Calculated properties

FeTaTe₃ (space group P2₁/m), spins antiparallel between neighbouring (010) planes; r²SCAN+D3(BJ); density of states N(E) averaged over approximately EF ± 0.2 eV: 0.247 states/eV per atom; maximum local spin moment: 2.595 μB
CsInCuSe₂ (space group Cmme); LDA+SOC; density of states N(E) averaged over approximately EF ± 0.2 eV: 0.595 states/eV per atom
LaYCo₂CSi₂ (space group Cm); HSE12; density of states N(E) averaged over approximately EF ± 0.2 eV: 0.371 states/eV per atom
Nd3GeN (space group Pm-3m); LDA; density of states N(E) averaged over approximately EF ± 0.2 eV: 5.577 states/eV per atom; spin polarisation near the Fermi level: 94.28 %; maximum local spin moment: 3.286 μB
Sc₂MnFeCGe₂ (space group Cm), (010) surface, 9.2 Å thick; BLYP; density of states N(E) averaged over approximately EF ± 0.2 eV: 0.732 states/eV per atom; spin polarisation near the Fermi level: -1.34 %; maximum local spin moment: 2.406 μB
RuRh3 (space group P-6m2); WC; density of states N(E) averaged over approximately EF ± 0.2 eV: 1.350 states/eV per atom; average Fermi velocity: 4.025 10⁵ m/s
titanium triselenide (space group Cmcm), -1.2% isotropic strain within the (010) plane; r²SCAN+D3(BJ); density of states N(E) averaged over approximately EF ± 0.2 eV: 0.103 states/eV per atom; E(ε) − E(0): 3.065 meV atom⁻¹; mean in-plane stress σ∥ (positive = tensile): -1.645 GPa
Hf₂CSn MAX phase; HSE12s; density of states N(E) averaged over approximately EF ± 0.2 eV: 0.296 states/eV per atom
W₃GaAl₃Ge₂ (space group C2); r²SCAN; density of states N(E) averaged over approximately EF ± 0.2 eV: 0.289 states/eV per atom
BaAg2AlSn (space group Imm2); r²SCAN+SOC; density of states N(E) averaged over approximately EF ± 0.2 eV: 0.373 states/eV per atom
RuRh₂Al₄ (space group Cmmm); rev-vdW-DF2; density of states N(E) averaged over approximately EF ± 0.2 eV: 0.391 states/eV per atom
AgIn (space group P2₁/m), (100) surface, 13.0 Å thick; HSE; density of states N(E) averaged over approximately EF ± 0.2 eV: 0.285 states/eV per atom
Sc3CoPt2 (space group P4/mmm), +1.5% biaxial strain in the (001) plane; OFR2; density of states N(E) averaged over approximately EF ± 0.2 eV: 0.412 states/eV per atom
WNi (space group P4/mmm); vdW-DF2; density of states N(E) averaged over approximately EF ± 0.2 eV: 0.903 states/eV per atom; average Fermi velocity: 4.095 10⁵ m/s
Sr₂FeCrSe₆ (space group Fm3̄m); AM05; density of states N(E) averaged over approximately EF ± 0.2 eV: 0.940 states/eV per atom; spin polarisation near the Fermi level: 17.10 %; maximum local spin moment: 2.982 μB
Ag₄Zn₂InGa (space group Cmmm), +1.5% strain applied along the [001] axis; HSE; density of states N(E) averaged over approximately EF ± 0.2 eV: 0.248 states/eV per atom